DFT results

Ir₅FeMg₂Si₂ (P4/mbm) | r2SCAN meta-GGA | volume of the conventional unit cell 293.0 Å³ | number of formula units Z 2
NiIrMo₂Ge₂ (P4̄m2) | r2SCAN+rVV10 | unit cell volume 85.90 Å³ | number of formula units Z 1
ordered Ba₃Sr₀.₅Ca₁.₅Mg (Imm2) | GGA-PBEsol | unit cell volume 1064 Å³ | number of atoms in the cell 24
Y2HfCo9 (R-3m) | r2SCAN meta-GGA | volume of the conventional unit cell (hexagonal axes, Z = 3) 506.5 Å³
W₃NbS₈ (Cm) | GFN1-xTB (tight binding) | unit-cell volume (Z = 2) 398.8 Å³ | volume per atom 16.61 Å³
Tl₃RbO₂F₄ (Pmc2₁) | r2SCAN+rVV10 | unit cell volume (20 atoms) 336.4 Å³
Mo2RhAl (P4/mmm) | GGA-PBEsol | volume of the unit cell 58.16 Å³ | number of atoms in the cell 4 | volume per atom 14.54 Å³
ReO₆As (P1̄) | r2SCAN+rVV10 | cell volume (Z = 2) 201.9 Å³ | volume per atom 12.62 Å³
BiCa₂F (P2₁/c) | SevenNet-l3i5 (machine-learned potential) | cell volume V 441.8 Å³ | number of atoms in the cell 16
TiSrO₃ (P2₁/m) | PET-MAD-S 1.6+D3(BJ) (machine-learned potential) | volume of the unit cell (10 atoms) 162.3 Å³
KYS2 (R-3m) | GGA-PBE | unit cell volume (hexagonal axes) 315.0 Å³ | number of formula units Z 3
B19 CdMg | DFT-LDA | cell volume 76.81 Å³ | number of formula units Z 2 | volume per atom 19.20 Å³
ordered Ga₀.₄Al₀.₆As (Cm) | HSE06 hybrid DFT | unit cell volume 457.0 Å³ | number of atoms in the cell 20
NaBrF₂ (R3̄m) | r2SCAN meta-GGA | unit cell volume (hexagonal axes) 214.7 Å³ | number of formula units Z 3
C₅N₄ (R3c) | rev-vdW-DF2 | unit cell volume (hexagonal axes, Z = 6) 756.6 Å³
SnZrSrBaO₆ (Pmmm) | GGA-PBEsol | conventional cell volume 140.8 Å³ | number of formula units Z 1
Zn₂AgRh (P4/mmm) | r2SCAN meta-GGA | cell volume V (Z = 1) 57.56 Å³ | volume per atom 14.39 Å³
Ni₅Pd₂Fe (I4/mmm) | EAM (force field) | volume of the conventional unit cell 193.9 Å³ | number of formula units Z 2
Sr4As2O (I4/mmm) | GGA-PBE | conventional cell volume 392.4 Å³ | number of atoms in the cell 14
Pd₅Sr₂As₃ (Ibam) | r2SCAN meta-GGA | unit cell volume 800.0 Å³ | number of atoms in the cell 40
Ag₂Te (P6₃/mmc) | DFT-LDA | cell volume V 139.4 Å³ | number of formula units Z 2
Cu₄Cd (I4/m) | AM05 | unit cell volume 129.7 Å³ | number of formula units Z 2
OsTiSi₆ (R3̄) | r2SCAN meta-GGA | cell volume (hexagonal axes) 391.4 Å³ | number of formula units Z 3
C20H12N4S4 (C2/c) | r2SCAN+D3(BJ)-ATM | conventional cell volume 1763 Å³ | number of formula units Z 4
Al2Ti3S6Br6 (P-31m) | r2SCAN+rVV10 | unit cell volume (17 atoms) 383.2 Å³ | volume per atom 22.54 Å³
SnCd₃Se₃Te (P3m1) | r2SCAN meta-GGA | unit cell volume 257.6 Å³ | number of formula units Z 1
Sn₆Fe₃Mn₃Er (P6mm) | r2SCAN meta-GGA | volume of the conventional unit cell 237.9 Å³ | number of formula units Z 1
Zr3TiNi4In2Sb2 (C2) | GGA-PBEsol | unit cell volume (24 atoms) 436.5 Å³
Mg2Rh3Al2 (I4/mmm) | r2SCAN meta-GGA | unit cell volume 206.2 Å³ | number of formula units Z 2
Ti4Mo3Ir (Pmmm) | MACE-MPA-0 (machine-learned potential) | cell volume V (Z = 1) 124.5 Å³ | volume per atom 15.56 Å³
AlPd₂HfSr (I4̄m2) | HSE06 hybrid DFT | cell volume 219.8 Å³ | number of formula units Z 2 | volume per atom 21.98 Å³
In2GaP3 (I-4m2) | PET-OMat-S (machine-learned potential) | unit cell volume 293.9 Å³ | number of formula units Z 2